rhombohedral Tl2ZrB2O6 (#166) / optB86b-vdW / calculated density: 6.57 g/cm3 / energy above the convex hull of competing phases: -1 meV/atom
tetragonal RuNiYB2 (#119) / r2SCAN / formation energy per atom: -0.58 eV atom⁻¹
hexagonal Bi3Zr10Sb3 (#189) / r2SCAN / L*: 74 / colour parameter a*: 4 / CIELAB b*: 2 / CIE 1976 a,b chroma: 5
orthorhombic Pt3La2P (#69) / r2SCAN / reflectance at a wavelength of 450 nm: 45 % / reflectance at a wavelength of 550 nm: 45 % / reflectance at a wavelength of 633 nm: 53 % / reflectance at a wavelength of 650 nm: 53 %
tetragonal CO2 (carbon dioxide) (#136), started as P42/mnm / G0W0+BSE / binding energy E_bind of the lowest momentum-direct exciton: 4.880 eV / n(589 nm) with excitonic effects: 1.430; vs observed: CO2 (cubic): refractive index 1.4 (at 589 nm, solid CO2)
rhombohedral Mn2Rb3Br8 (#166) / r2SCAN+U+rVV10 / μ_Mn: 4.24 μ_B
CrB-type yttrium monosilicide, neutral vacancy on the yttrium sublattice (VY), Y-rich / r2SCAN / unrelaxed defect formation energy: 3.56 eV
monoclinic RhBa6S2Br3 (#12) / HSE06 / theoretical single-spin-channel band gap: 1.59 eV